{"formula": "FeTaO4", "sg": "I41md", "case": "elements: metals", "xc": "r2SCAN+U", "lowest formation energy of an AB + BA antisite defect pair [eV]": 0.11}
{"formula": "KBeAs", "sg": "P63/mmc", "case": "elements: metals", "xc": "r2SCAN+rVV10", "lowest formation energy of an AB + BA antisite defect pair [eV]": 3.88}
{"formula": "pilsenite (Bi4Te3)", "case": "elements: metals", "xc": "r²SCAN", "lowest formation energy of an AB + BA antisite defect pair [eV]": 0.07}
{"formula": "Lu3NbO7", "sg": "P1", "case": "elements: metals", "xc": "r²SCAN", "lowest formation energy of an AB + BA antisite defect pair [eV]": 0.24}
{"formula": "Ba3AlN3", "sg": "P21/c", "xc": "HSE", "lowest formation energy of an AB + BA antisite defect pair [eV]": 2.79}
{"formula": "CuMgInTe3", "sg": "Cm", "xc": "r²SCAN", "lowest formation energy of an AB + BA antisite defect pair [eV]": 0.11}
{"formula": "HoAl3", "sg": "P63/mmc", "case": "elements: metals", "xc": "r²SCAN", "lowest formation energy of an AB + BA antisite defect pair [eV]": 3.33}